r²SCAN+U run on TcFeNa2F8 (Cmmm) finished: field gradient Vzz (Tc) = 5.12 ×10²¹ V/m², field gradient's asymmetry (Tc) = 0.68, quadrupole coupling size (Tc) = 16.0 MHz, highest NQR line (Tc) = 2.56 MHz
r2SCAN run on YPd2Al4 (Pnma) finished: field gradient Vzz (Y) = 4.06 ×10²¹ V/m², field gradient's asymmetry (Y) = 0.61
r2SCAN run on SmMoO4F (P21/c) finished: field gradient Vzz (Mo) = 5.34 ×10²¹ V/m², field gradient's asymmetry (Mo) = 0.79, quadrupole coupling size (Mo) = 2.84 MHz, highest NQR line (Mo) = 0.778 MHz, field gradient Vzz (F) = -2.32 ×10²¹ V/m², field gradient's asymmetry (F) = 0.84
r2SCAN run on LaRh2PdGa4 (R-3m) finished: field gradient Vzz (La) = 5.17 ×10²¹ V/m², field gradient's asymmetry (La) = 0.00, quadrupole coupling size (La) = 25.8 MHz, highest NQR line (La) = 5.52 MHz
r²SCAN+rVV10 run on C14H20N6NiS4 (P-1) finished: field gradient Vzz (Ni) = -15.7 ×10²¹ V/m², field gradient's asymmetry (Ni) = 0.59, quadrupole coupling size (Ni) = 61.6 MHz, highest NQR line (Ni) = 32.6 MHz
r²SCAN+rVV10 run on Bi2CdCaCs2 (P-4m2) finished: field gradient Vzz (Cs) = -2.18 ×10²¹ V/m², field gradient's asymmetry (Cs) = 0.19, quadrupole coupling size (Cs) = 0.181 MHz, highest NQR line (Cs) = 0.039 MHz, field gradient Vzz (Ca) = 0.26 ×10²¹ V/m², field gradient's asymmetry (Ca) = 0.00
r²SCAN+rVV10 run on WMo3Se4S4 (P3m1) finished: field gradient Vzz (W) = -19.0 ×10²¹ V/m², field gradient's asymmetry (W) = 0.00
r2SCAN run on LaBa5 (P2/m) finished: field gradient Vzz (La) = 2.09 ×10²¹ V/m², field gradient's asymmetry (La) = 0.71, quadrupole coupling size (La) = 10.4 MHz, highest NQR line (La) = 2.12 MHz